crystal, space group, system, method, "mean lattice thermal conductivity in grains of 20 nm at 300 K by the Boltzmann equation in r2SCAN, with one element's mass changed [W/(m K)]"
trigonal Ca4Bi2O9, P-3c1, "temperature: 300, grain: 20, mass of: Ca, mass: 24.3", "Boltzmann equation in r2SCAN, with Ca's mass set to 24.3", 2.11